Computed values

YOsB4 (#55) was studied in r2SCAN meta-GGA, where its volume per atom equals 10.2 A^3/atom.
SnAuAgIn (#131) was studied in DFT (PBEsol), where its lowest zone-center optical phonon frequency (negative if imaginary) equals 12.00 cm^-1.
In4As3P (#25) was studied in r2SCAN + SOC (remark: The undoped crystal's own electrons and holes change the coefficient by 10 μV/K or more up to 10¹⁸ per cm³ at 600 K and up to 10¹⁹ at 900 K, and the second set's often at heavier doping and lower temperature too. Those values, of which some even have their sign reversed, hang on the gap, and on giving electrons and holes the same relaxation time. r2SCAN usually makes a gap too narrow. HSE06 gives these bands a gap of 0.59 eV), where its Seebeck coefficient Sa of the undoped material at 600 K equals -179 μV K⁻¹ and its Seebeck coefficient Sa of the undoped material at 900 K equals -118 μV K⁻¹.
Within r2SCAN meta-GGA, TiWP (#189) is found to have a DOS at EF of 0.33 per eV per atom.
Within r2SCAN meta-GGA, Lu2Mo4O15 (#14) is found to have an E_hull of 0.0 meV atom⁻¹, an E_coh of 6.10 eV per atom and a volumetric mass density of 5.00 g/cm3.
In2Se (P-3m1) was studied in HSE06 hybrid DFT, where its lowest zone-center optical phonon frequency (negative if imaginary) equals 76.38 cm^-1.
Within PBEsol+SOC, a (001) slab of PuSb (plutonium antimonide) (#225) (film 12.3 angstroms in thickness) is found to have a near-Fermi-level density of states (DOS, window half-width ≈ 0.2 eV) of 3.631 states/eV per atom, a largest atomic spin magnetic moment of 4.702 Bohr magnetons and a maximum absolute m_orb over all atomic sites of 3.033 Bohr magnetons.
Sc5Pd4Al (#123) was studied in r2SCAN meta-GGA, where its calculated band gap equals 0.00 eV.
Within r2SCAN meta-GGA, CuAg4Sn (#12) is found to have a lowest zone-center optical phonon frequency (negative if imaginary) of 45.16 cm^-1.
Rb2KFeF6 (#225) was studied in r2SCAN+U, where its hole effective density of states (Nv) at 300 K equals 1.4e+21 cm^-3, its energy separation to the next valence band of the same spin equals 0.00 eV and its energy separation between the spin-up and spin-down valence-band maxima equals 1.02 eV.
Within r2SCAN meta-GGA, a (10-11) slab of Zr2RuAl3 (#194) (top layer half a layer of Ru, then 2 Al) is found to have a surface energy σ of 2.05 J/m2.
Fm-3m PbS(100) on Fm-3m PbSe(100) was studied in r2SCAN+rVV10 with HSE06 band edges, where its VBO (PbS relative to PbSe) equals -0.0253 eV and its CBO (PbS relative to PbSe) equals 0.107 eV.